| Crystal | Symmetry | Method | Result |
|---|---|---|---|
| KZn4As3 | R-3m | r2SCAN+rVV10 | unit cell volume (hexagonal axes) 513.8 Å³; number of formula units Z 3 |
| PdNiGaAs | Pmn21, No. 31 | r²SCAN | conventional cell volume 119.2 Å³; number of formula units Z 2 |
| Nd6Ti8O25 | P-1, No. 2 | r²SCAN | unit cell volume 983.6 Å³; number of atoms in the cell 78 |
| Y4SeO2 | R-3m, No. 166 | GGA-PBEsol | unit-cell volume (hexagonal axes) 397.0 Å³; number of formula units Z 3; volume per atom 18.91 Å³ |
| hcp titanium | - | SevenNet-l3i5 (machine-learned potential) | volume of the conventional unit cell 34.73 Å³; number of atoms in the cell 2 |
| Sc3MgRh2 | P4/mmm, No. 123 | r²SCAN | volume of the conventional unit cell (Z = 1) 113.0 Å³; volume per atom 18.84 Å³ |
| TlBa3N3 | P63/m, No. 176 | r²SCAN | volume of the unit cell 341.3 Å³; number of atoms in the cell 14 |
| InAuCu2Sn8 | I4/mmm | MACE-MPA-0 (machine-learned potential) | conventional cell volume (Z = 2) 623.8 Å³; volume per atom 25.99 Å³ |
| TaNi2 | I4/mmm, No. 139 | r²SCAN | conventional cell volume (6 atoms) 77.41 Å³ |
| VTaSe4 | P-6m2, No. 187 | PBE+D3(BJ) | unit cell volume 119.2 Å³; number of atoms in the cell 6; volume per atom 19.86 Å³ |
| Mg3CuAl3Ge2 | P-62m, No. 189 | HSE12s | unit-cell volume (Z = 1) 157.5 Å³ |
| Pt2PI | P-4m2, No. 115 | r²SCAN | unit cell volume (Z = 1) 90.08 Å³; volume per atom 22.52 Å³ |
| Li2Y4As2Te3 | Imm2, No. 44 | GGA-PBE | unit cell volume 561.2 Å³; number of atoms in the cell 22; volume per atom 25.51 Å³ |
| chalcopyrite silver gallium ditelluride | - | PBEsol+D3 | cell volume (16 atoms) 468.7 Å³; volume per atom 29.29 Å³ |
| ZrHfAlC | P-3m1, No. 164 | r²SCAN | volume of the unit cell 135.7 Å³; number of formula units Z 2 |
| Sr2Zn6Ga3 | P-62m, No. 189 | GGA-PBEsol | unit cell volume 215.5 Å³; number of atoms in the cell 11 |
| GaVMo2O6 | R-3, No. 148 | r2SCAN+U | unit cell volume (hexagonal axes, 60 atoms) 655.8 Å³ |
| ZnSnS2 | P4mm, No. 99 | LDA | unit cell volume 82.83 Å³; number of formula units Z 1 |
| Ge2N2O | Cmc21, No. 36 | r2SCAN+D3(BJ)-ATM | unit-cell volume 273.4 Å³; number of formula units Z 4 |
| YScCO | P63mc, No. 186 | GGA-PBEsol | unit-cell volume 120.4 Å³; number of formula units Z 2; volume per atom 15.05 Å³ |
| Sr2FeSnO6 | I4/m, No. 87 | r2SCAN+U | cell volume V (20 atoms) 248.4 Å³ |
| CsDyBeTe3 | Cmcm, No. 63 | r2SCAN+rVV10 | conventional cell volume (24 atoms) 832.1 Å³ |
| zinc-blende Si0.5Ge0.5 | F-43m, No. 216 | GFN1-xTB (tight binding) | cell volume V 185.1 Å³; number of atoms in the cell 8 |
| Ba2SrZr3O9 | P63/mmc | r²SCAN | conventional cell volume 457.4 Å³; number of formula units Z 2 |
| MnP-type NiSi | Pnma | r²SCAN | unit-cell volume 95.17 Å³; number of atoms in the cell 8 |
| HfWS5 | I4mm, No. 107 | PET-MAD-S 1.6 (machine-learned potential) | volume of the conventional unit cell 477.0 Å³; number of formula units Z 2 |
| Ba3O2(O2) | Imm2, No. 44 | r²SCAN | cell volume V (Z = 2) 281.5 Å³ |
| GeBi2Te4 | R-3m | rVV10 | unit-cell volume (hexagonal axes) 712.5 Å³; number of atoms in the cell 21; volume per atom 33.93 Å³ |
| CaRhO | P42/mmc, No. 131 | GGA-PBEsol | conventional cell volume (Z = 2) 91.63 Å³ |
| Ru2Ga3 | I4/mmm, No. 139 | r2SCAN+SOC | unit cell volume 137.8 Å³; number of atoms in the cell 10 |
| LiCuCl2 | P3m1, No. 156 | PBE+U | unit cell volume (4 atoms) 82.41 Å³ |
| Sn2TeBr2 | P-3m1 | r2SCAN+rVV10 | unit-cell volume (5 atoms) 165.5 Å³; volume per atom 33.09 Å³ |